1. monoclinic Hf8C3N2 [C2/m]: r²SCAN average Bader volume of Hf 15.8 Å^3, average Bader volume of C 14.0 Å^3, average Bader volume of N 12.2 Å^3
2. orthorhombic copper selenophosphate (Cu3PSe4) [Pmn21]: r²SCAN 1D u_rms(Cu) at 0 K 0.053 Å, 1D u_rms(P) at 0 K 0.047 Å, 1D u_rms(Se) at 0 K 0.042 Å
3. amorphous Si70Ti21Al9 oxide: r2SCAN+rVV10 (remark: a learned potential made the glass; this method failed its lab check; its conductivities tend to be low) thermal conductivity (Allen-Feldman, 300 K) 0.879 W m⁻¹ K⁻¹, thermal diffusivity α at 300 K 0.496 mm²/s
4. Y7C2Bi3 [Cmmm]: r2SCAN+rVV10 NN Y–C separation 2.41 Å, NN Y–Bi separation 3.31 Å
5. rhombohedral SrAu2Zn [R-3m], using the SrRh2Zn cell parameters: GGA-PBEsol resistivity ρ at 300 K 11.3 μΩ-cm
6. monoclinic SrMo2O7 [P21/c]: r²SCAN mass density 4.10 g/cc, formation energy with respect to competing phases 27 meV/atom, cohesive energy 5.76 eV/atom
7. L12 Pt3Sn [Pm-3m], +1% biaxial strain in the (111) plane, other dimensions held: HSE (remark: without LO-TO splitting) ω_max(Γ) 166 cm⁻¹
8. tetragonal Sr2CaBr6 [P42/mnm]: r2SCAN+rVV10 electron band mass 0.39 mₑ
9. tetragonal CsNaLiTaS4 [I-4], 3 GPa: r²SCAN ΔV/V_0 -9.357 %
10. triclinic C12H14Cl4N4O2Pt [P-1]: r2SCAN+rVV10 elastic constant C11 64.8 GPa, elastic constant C12 15.8 GPa, elastic constant C13 18.5 GPa, elastic constant C22 17.6 GPa, elastic constant C23 13.5 GPa, elastic constant C33 28.2 GPa
11. cubic PuIn2 [Fd-3m]: LDA largest on-site spin moment 5.337 μ_B, VRH Poisson's ratio 0.335, v_L (polycrystal) 3.109 km/s, isotropic aggregate V_S 1.548 km/s, θ_D from the mean sound velocity 180.4 K
12. monoclinic Sr5Ti2N6 [C2/c], Ti_i defect: r2SCAN with HSE06 band edges (remark: further charges may be stable) ZPL position for hole capture by a center of charge +3 1.59 eV, lattice relaxation energy for hole capture by the +3 charge state 1.53 eV, avg. phonon energy (h⁺ capture at q = +3) 30 meV, classical activation energy for non-radiative capture of a hole by the defect with charge +3 0.00 eV
13. triclinic NaEu(C2O4)(SO3)·3H2O [P-1]: r2SCAN+rVV10 m_e* at 16° from the ab-plane normal 9.2 mₑ, electron effective mass at 5° from [1−10] 22 mₑ
14. CaIrB [P-6m2]: r²SCAN average Bader volume of Ca 13.3 Å^3, average Bader volume of Ir 26.5 Å^3, average Bader volume of B 10.5 Å^3
15. rhombohedral Cr4SnTe8 [R-3m]: r2SCAN+rVV10 Cr 3d orbital occupancy per atom 4.9, band center ε_3d − E_F of occupied Cr states -1.92 eV, Sn 5s orbital occupancy per atom 1.8, band center ε_5s − E_F of occupied Sn states -6.40 eV, Sn 5p orbital occupancy per atom 1.9, Te 5s orbital occupancy per atom 1.8
16. orthorhombic ScHfAu6 [Pmm2]: r²SCAN density of states at the Fermi level with spin-orbit coupling 0.34 per eV per atom
17. Sr2Zn4AlSi3 [P-4m2], (001) surface, ending in Zn over AlSi: r²SCAN workfunction 3.69 eV
18. tetragonal Ru2Be3 [P4/mbm]: r²SCAN Ru 4d orbital occupancy per atom 7.2, band center ε_4d − E_F of occupied Ru states -3.08 eV
19. trigonal Al3CO2 [P3]: r2SCAN+rVV10 volume 10.4 Å3/atom
20. Zn2TeSe [R3m]: GW (G₀W₀@r2SCAN) calculated smallest valence-to-conduction band separation at the same k-point 1.88 eV, Z_VBM 0.78, Z(CBM) 0.80, calculated band gap in the presence of spin-orbit coupling 1.63 eV, calculated minimum direct band gap with spin-orbit coupling 1.63 eV [experimental value: ZnSe0.5Te0.5 (alloy, F-43m): band gap 2.12 eV, band gap 2.3 eV]
21. MgPtO3 [R3c], holes: r2SCAN+SOC (remark: The undoped crystal's own electrons and holes change the coefficient by 10 μV/K or more up to 10¹⁸ per cm³ at 900 K, and the second set's often at heavier doping and lower temperature too. Those values hang on the gap, and on giving electrons and holes the same relaxation time. r2SCAN usually makes a gap too narrow. HSE06 gives these bands a gap of 2.71 eV) S (900 K, doping 1e+18 cm⁻³) 757 uV/K, S (900 K, doping 1e+19 cm⁻³) 617 uV/K, S (900 K, doping 1e+20 cm⁻³) 419 uV/K, S (900 K, doping 1e+21 cm⁻³) 222 uV/K
22. orthorhombic Mn6Si5 [Ibam]: r²SCAN modulus of rigidity 93.8 GPa, elastic modulus 235 GPa, Poisson's ratio σ 0.25, mass density 5.76 g/cc, bulk modulus of elasticity 157 GPa, universal anisotropy factor A_U 0.41
23. tetragonal Cd2AgGaTe4 [I-42m]: r²SCAN (remark: without LO-TO splitting) ω_max(Γ) 193 cm⁻¹
24. orthorhombic Tl2TiO5 [Pbam]: HSE E_form -1.57 eV/atom